Computed values

MACE-MPA-0 (machine-learned potential) gives Cd5OTe4 [I-4m2] a conventional cell volume (Z = 2) of 626.0 Å³ and a volume per atom of 31.30 Å³.

DFT (LDA) predicts that IrPtGe [F-43m] has a conventional cell volume (12 atoms) of 188.2 Å³.

DFT (LDA) gives In4(P2S6)3 [P21/c] a conventional cell volume of 1183 Å³, a number of formula units Z of 2 and a volume per atom of 21.13 Å³.

PET-OMat-S (machine-learned potential) predicts that TaZrCN [P3m1] has a conventional cell volume (4 atoms) of 48.21 Å³.

rVV10 predicts that Hf2Br5Cl [Amm2] has a conventional cell volume of 471.1 Å³ and a number of formula units Z of 2.

hybrid DFT (HSE06) predicts that SnPbSeTe [C2] has a conventional cell volume (16 atoms) of 506.2 Å³.

HSE12s predicts that Ti4InSiC2 [P-6m2] has a conventional cell volume of 109.4 Å³ and a number of atoms in the cell of 8.

r2SCAN+U predicts that CuNiO2 [I41/amd] has a conventional cell volume (16 atoms) of 150.2 Å³.

DFT (PBEsol) gives AcMnTeO6 [P-31m] (remark: not the ground state) a conventional cell volume (18 atoms) of 256.4 Å³ and a volume per atom of 14.25 Å³.

DFT (r2SCAN) gives AgTe2 [Pa-3] a conventional cell volume of 345.4 Å³ and a number of formula units Z of 4.

PET-OMAD-S (machine-learned potential) gives CsCl-type YTl a conventional cell volume of 52.04 Å³, a number of formula units Z of 1 and a volume per atom of 26.02 Å³.

r2SCAN+rVV10 gives CaPdCoP2 [F222] a conventional cell volume (20 atoms) of 306.4 Å³ and a volume per atom of 15.32 Å³.

DFT (PBE) gives TmSb [F-43m] a conventional cell volume (Z = 4) of 346.4 Å³.

hybrid DFT (HSE06) predicts that Cd3PClI2 [Pm] has a conventional cell volume (Z = 1) of 249.1 Å³.

TM predicts that Sn2CSi5 [P-42m] has a conventional cell volume of 158.5 Å³ and a number of formula units Z of 1.

DFT (r2SCAN) predicts that CdIn2GeBi4 [I-42m] has a conventional cell volume (Z = 2) of 587.0 Å³ and a volume per atom of 36.69 Å³.